DFT results

Ca2Pd4Ga3Sn in P-4m2 was studied in DFT (r2SCAN), where its 3d-projected local density of states at the Fermi level per eV per calcium atom equals 0.37, its 4d-projected local density of states at the Fermi level per eV per palladium atom equals 0.27, its 4s-projected local density of states at the Fermi level per eV per gallium atom equals 0.071, its 4p-projected local density of states at the Fermi level per eV per gallium atom equals 0.55, its 5s-projected local density of states at the Fermi level per eV per tin atom equals 0.049 and its 5p-projected local density of states at the Fermi level per eV per tin atom equals 0.49.

Within DFT (r2SCAN), tetragonal GeV4Se8 in #119 is found to have a 4s-projected local density of states at the Fermi level per eV per germanium atom of 0.11, a 4p-projected local density of states at the Fermi level per eV per germanium atom of 0.080, a 3d-projected local density of states at the Fermi level per eV per vanadium atom of 1.01 and a 4p-projected local density of states at the Fermi level per eV per selenium atom of 0.093.

monoclinic Ba3In2Ga2 in #12 was studied in DFT (r2SCAN), where its 5d-projected local density of states at the Fermi level per eV per barium atom equals 0.50, its 5s-projected local density of states at the Fermi level per eV per indium atom equals 0.025, its 5p-projected local density of states at the Fermi level per eV per indium atom equals 0.61, its 4s-projected local density of states at the Fermi level per eV per gallium atom equals 0.010 and its 4p-projected local density of states at the Fermi level per eV per gallium atom equals 0.37.

tetragonal La2YIn in #123 was studied in DFT (r2SCAN), where its 5d-projected local density of states at the Fermi level per eV per lanthanum atom equals 1.12, its 4f-projected local density of states at the Fermi level per eV per lanthanum atom equals 0.12, its 4d-projected local density of states at the Fermi level per eV per yttrium atom equals 0.97, its 5s-projected local density of states at the Fermi level per eV per indium atom equals 0.004 and its 5p-projected local density of states at the Fermi level per eV per indium atom equals 0.17.

hexagonal Mo2Mn3Ni in #194 was studied in DFT (r2SCAN), where its 4d-projected local density of states at the Fermi level per eV per molybdenum atom equals 0.85, its 3d-projected local density of states at the Fermi level per eV per manganese atom equals 0.51 and its 3d-projected local density of states at the Fermi level per eV per nickel atom equals 0.56.

CaAuGa3 in Cmcm was studied in DFT (r2SCAN), where its 3d-projected local density of states at the Fermi level per eV per calcium atom equals 0.26, its 5d-projected local density of states at the Fermi level per eV per gold atom equals 0.078, its 4s-projected local density of states at the Fermi level per eV per gallium atom equals 0.055 and its 4p-projected local density of states at the Fermi level per eV per gallium atom equals 0.30.

NbCo9Al2 in P4/mmm was studied in DFT (r2SCAN), where its 4d-projected local density of states at the Fermi level per eV per niobium atom equals 1.09, its 3d-projected local density of states at the Fermi level per eV per cobalt atom equals 0.55 and its 3p-projected local density of states at the Fermi level per eV per aluminum atom equals 0.30.

orthorhombic NaReO2F2 in #63 was studied in DFT (r2SCAN), where its 5d-projected local density of states at the Fermi level per eV per rhenium atom equals 0.79, its 2p-projected local density of states at the Fermi level per eV per oxygen atom equals 0.17 and its 2p-projected local density of states at the Fermi level per eV per fluorine atom equals 0.033.